DFT results

| formula | space group | method | remark | result |
|---|---|---|---|---|
| TiFeCsO₄ | Cm | r2SCAN+U | - | unit cell volume 291.1 Å³; number of formula units Z 2 |
| UCs₂Se₃ | Cmcm | r2SCAN+rVV10 | - | unit cell volume 969.1 Å³; number of formula units Z 4; volume per atom 40.38 Å³ |
| Be₄LaKN₄ | P4/nbm | r2SCAN+rVV10 | - | unit cell volume 247.6 Å³; number of formula units Z 2 |
| BiCd₂AcO₆ | R3 | DFT (r2SCAN) | - | unit cell volume (hexagonal axes, 30 atoms) 460.3 Å³; volume per atom 15.34 Å³ |
| ZnY₂ | I4/mmm | DFT (r2SCAN) | - | unit cell volume (Z = 2) 158.0 Å³; volume per atom 26.34 Å³ |
| BaGe₃Te₄ | Pm | DFT (PBEsol) | - | unit cell volume 238.3 Å³; number of atoms in the cell 8 |
| MoSnZr₂Se₈ | P2/m | rVV10 | - | unit cell volume 310.1 Å³; number of atoms in the cell 12 |
| NbBiBa₂O₆ | P4/mmm | DFT (PBE) | - | unit cell volume 161.7 Å³; number of formula units Z 1 |
| Ga₃In₅P₈ | C2 | DFT (PBEsol) | - | unit cell volume 717.6 Å³; number of formula units Z 2; volume per atom 22.42 Å³ |
| Ti₂PbCaO₆ | R3 | DFT (r2SCAN) | - | unit cell volume (hexagonal axes) 358.2 Å³; number of atoms in the cell 30 |
| Bi₃Ba₇N₂ | I4/mmm | PET-MAD-S 1.6 (machine-learned potential) | - | unit cell volume 869.0 Å³; number of atoms in the cell 24; volume per atom 36.21 Å³ |
| chalcopyrite GaAgS₂ | I-42d | MACE-MPA-0 (machine-learned potential) | - | unit cell volume 355.5 Å³; number of atoms in the cell 16 |
| AlMn₂O₆ | P4₂/mnm | DFT (r2SCAN) | - | unit cell volume 162.9 Å³; number of atoms in the cell 18 |
| AlBa₃PO₇ | P6₃mc | DFT (PBE) | - | unit cell volume 439.0 Å³; number of formula units Z 2 |
| CaS₂O₆ | R3 | r2SCAN+rVV10 | - | unit cell volume (hexagonal axes, Z = 3) 447.4 Å³ |
| AlGa₂PAs₂ | P3m1 | DFT (PBE) | - | unit cell volume (6 atoms) 136.1 Å³ |
| Sn₄PtPd₂ | C2/m | optPBE-vdW | - | unit cell volume 311.3 Å³; number of formula units Z 2; volume per atom 22.24 Å³ |
| C | Fd-3m | DFT (PBE) | - | unit cell volume 45.77 Å³; number of atoms in the cell 8 |
| C8H5NiS5 | P21 | r2SCAN+rVV10 | - | unit cell volume 521.9 Å³; number of atoms in the cell 38; volume per atom 13.74 Å³ |
| MnFe₂Ge | Cmcm | DFT (r2SCAN) | - | unit cell volume (Z = 4) 203.2 Å³ |
| Sn₂Sc₂O₇ | C2/m | hybrid DFT (HSE06) | - | unit cell volume 315.9 Å³; number of atoms in the cell 22 |
| SnHfO₄ | P-4m2 | PW91 | - | unit cell volume (6 atoms) 70.81 Å³ |
| Re3Sb2S3 | P-62m | DFT (PBE) | - | unit cell volume 149.2 Å³; number of atoms in the cell 8 |
| Na2AlO(BO3) | P21/c | DFT (r2SCAN) | - | unit cell volume 399.7 Å³; number of formula units Z 4; volume per atom 12.49 Å³ |
| α-LiGaO2 | R-3m | PBE0 | - | unit cell volume (hexagonal axes, Z = 3) 105.5 Å³; volume per atom 8.790 Å³ |
| Pd₄Li₄Ge | I4/mmm | hybrid DFT (HSE06) | - | unit cell volume 248.5 Å³; number of formula units Z 2 |
| LaRhSi | P213 | r2SCAN+rVV10 | - | unit cell volume 258.6 Å³; number of atoms in the cell 12; volume per atom 21.55 Å³ |
| GeScSb₃S₇ | P3m1 | rVV10 | - | unit cell volume (12 atoms) 284.9 Å³ |
| WP | I41md | LDA+SOC | - | unit cell volume (Z = 4) 112.5 Å³ |
| Sc8MgIr2 | C2/m | DFT (r2SCAN) | - | unit cell volume (Z = 2) 486.9 Å³; volume per atom 22.13 Å³ |
| Sn₆Pt₂Pd | P-3m1 | DFT (r2SCAN) | - | unit cell volume (9 atoms) 204.0 Å³ |
| Hg₃SSe₂ | C2/c | CAM-B3LYP | doubtful: it relaxed to a cell whose proportions differ from the given one's by over 8% | unit cell volume 798.5 Å³; number of formula units Z 4 |